Simulation summary

When HfVH4 [P4/mmm] is calculated with r2SCAN, the density is 8.45 g/cc, the energy relative to competing phases is 3 meV atom⁻¹, the cohesive energy per atom is 3.80 eV per atom and the N(EF) is 0.19 per eV per atom.
When CdMnS2 [P3m1] is calculated with r2SCAN shifted to the HSE06 gap, the static refractive index n(0) is 2.27, the high-frequency relative permittivity is 5.18, the real refractive index (589 nm) is 2.40, the long-wavelength birefringence is 0.038, the Δn at 589 nm is 0.047 and the Abbe no. is 12.
We ran HSE06 on a Ba5Zn4Ga(101) slab [P4/mmm] (t_film = 11.7 Å) and found that its E_vac − EF is 2.7 eV.
We ran HSE06 on LaNiCuGa [R3m] and found that its calculated electronic band gap is 0.0 eV.
When RuAsP [P2/m] is calculated with r2SCAN, the electron band mass is 0.72 mₑ.
We ran r2SCAN+rVV10 with HSE06 band edges on a Sb-on-Te substitution in Bi2O2(TeO3) [Aem2] (at the defect's most favorable μ limit) and found that its formation energy at the VBM for charge state +1 is 0.69 eV and its formation energy at the VBM for charge state -1 is 2.75 eV.
When BaAg2SiSeS3 [P1] is calculated with r2SCAN, the K/G is 2.35, the longitudinal sound velocity is 3.71 km s⁻¹, the transverse elastic wave velocity vt is 1.93 km s⁻¹, the mean acoustic wave velocity is 2.16 km s⁻¹, the T_Debye is 223 K and the amorphous limit of the lattice thermal conductivity is 0.51 W m-1 K-1.
We ran r2SCAN+U on Na4UMo4O16 [I4_1/a] and found that its √⟨u_c²⟩ of O at 298 K is 0.115 Å and its u_rms of O perpendicular to c at 298 K is 0.118 Å.
When HgCdS2 [I-42d] (at 300 K) is calculated with r2SCAN+rVV10, the third- to second-order force ratio F3/F2 in percent at classical thermal displacements is 26, the percentage of the inverse lifetime of heat-carrying phonons due to four-phonon collisions is 40 and the coherences' conductivity κC as a percentage of total lattice thermal conductivity is 21.
We ran HSE06 on C9H12N6OS [P-1] and found that its calculated Eg (direct) is 4.29 eV and its calculated fundamental gap including spin–orbit effects is 4.26 eV.
We ran r2SCAN+U+rVV10 on Cs2MoI6 [Fm-3m] and found that its average volume per atom is 42 Å^3/atom.
We ran PBEsol on TaVCu6Zn4 [I4/mmm] (at 5 GPa) and found that its DOS near EF (about ±0.4 eV) is 0.477 states/eV per atom.
We ran r2SCAN+rVV10 on SrCa2AgN [P4/mmm] and found that its formation energy is -0.6 eV per atom.
We ran r2SCAN+rVV10 shifted to the HSE06 gap on Ba2MgSb2 [Ibam] and found that its RI at 589 nm (along a) is 3.67, its index of refraction for b-polarized light (589 nm) is 3.70 and its index of refraction along c at a wavelength of 589 nm is 3.37.
When CdAlSbS [R3m] is calculated with HSE06+SOC, the intrinsic S at 600 K is -181 μV/K and the intrinsic S at 900 K is -154 μV/K.
We ran r2SCAN+rVV10 on Au3VSe4 [P-43m] and found that its nearest-neighbour V–Se distance is 2.43 Å and its nearest-neighbour Au–Se distance is 2.53 Å.